According to r²SCAN, La₄IrO₇ (No. 12) has an energy above the convex hull of 60 meV atom⁻¹, a cohesion energy of 6.71 eV atom⁻¹, a N(EF) of 0.17 per eV per atom, a Sommerfeld parameter γ from the bare DOS at EF of 4.8 mJ/(mol K²), a ρ of 7.66 g/cc and a formation energy with SOC of -3.149 eV atom⁻¹.
At the r²SCAN level, Pd3In with Cu on 2 of 18 Pd sites and Sn on 2 of 6 In sites shows a relative formation volume ΔVf/V_elements of -10.3 %, a formation energy relative to the pure elements of -0.492 eV/atom and a reaction energy for formation from competing phases of 0.0061 eV/atom.
At the r²SCAN level, Zr₂PTe (No. 194) shows an energy above the convex hull of 0.0 meV atom⁻¹, a cohesion energy of 5.63 eV atom⁻¹, a N(EF) of 0.38 per eV per atom, a Sommerfeld parameter γ from the bare DOS at EF of 3.60 mJ/(mol K²), a ρ of 6.55 g/cc and a formation energy with SOC of -1.370 eV atom⁻¹.
At the PBEsol+DMFT level, BaFe2C2 (I4/mmm) shows an electronic specific-heat coefficient γ of 8.855 mJ/(mol K²).
According to PBEsol+DMFT, the (11-20) surface of VFeSb (P63/mmc) (4.3 Å film) has an electronic specific-heat coefficient γ of 30.33 mJ/(mol K²).
According to PET-MAD, harmonic, on a structure that the potential relaxed and DFT didn't, La₂SiN₂S₂ (No. 15) has a first phononic band gap edge ratio from a machine-learned interatomic potential (upper/lower, 1 when there is no gap) of 1.04, a zero-point vibrational energy (ZPVE) from a machine-learning interatomic potential of 60.2 meV atom⁻¹ and a vibrational entropy at 298 K from a machine-learning potential of 185.5 J/(mol K).
According to r2SCAN+U, AgCr₃O₉ (No. 20) has an energy above the convex hull of 112 meV atom⁻¹, a N(EF) of 0.19 per eV per atom, a Sommerfeld parameter γ from the bare DOS at EF of 5.9 mJ/(mol K²) and a ρ of 3.44 g/cc.
According to r²SCAN, ScMoMn (Imma) has an energy above the convex hull of 51 meV atom⁻¹, a cohesion energy of 4.31 eV atom⁻¹, a N(EF) of 0.71 per eV per atom, a Sommerfeld parameter γ from the bare DOS at EF of 5.04 mJ/(mol K²) and a ρ of 6.40 g/cc.